Computed values

* Ba4O3 (Pm-3m): r²SCAN net transport spin polarization along the majority-spin direction 0.00 %, lowest plasma frequency ωp along any direction 2.84 eV, largest plasma energy ħω_p along any direction 2.84 eV, resistivity–MFP product 30.6 10⁻¹⁶ Ω m², ρλ along the best axis 30.6 10⁻¹⁶ Ω m², highest ρλ among the transport axes 30.6 10⁻¹⁶ Ω m²
* Mg3TaIr4 (P4/mmm): r²SCAN net transport spin polarization along the majority-spin direction 0.00 %, lowest plasma frequency ωp along any direction 4.84 eV, largest plasma energy ħω_p along any direction 5.85 eV, resistivity–MFP product 16.0 10⁻¹⁶ Ω m², ρλ along the best axis 12.5 10⁻¹⁶ Ω m², highest ρλ among the transport axes 18.7 10⁻¹⁶ Ω m²
* CaPt3Ge (P4mm): r²SCAN+rVV10 net transport spin polarization along the majority-spin direction 0.00 %, vF (rms) 7.54 10⁵ m/s, lowest plasma frequency ωp along any direction 4.21 eV, resistivity–MFP product 19.0 10⁻¹⁶ Ω m², ρλ along the best axis 14.9 10⁻¹⁶ Ω m², highest ρλ among the transport axes 21.9 10⁻¹⁶ Ω m²
* Ba3Ta4O12 (Im-3m): r²SCAN net transport spin polarization along the majority-spin direction 0.00 %, lowest plasma frequency ωp along any direction 3.67 eV, largest plasma energy ħω_p along any direction 3.67 eV, resistivity–MFP product 22.8 10⁻¹⁶ Ω m², ρλ along the best axis 22.8 10⁻¹⁶ Ω m², highest ρλ among the transport axes 22.8 10⁻¹⁶ Ω m²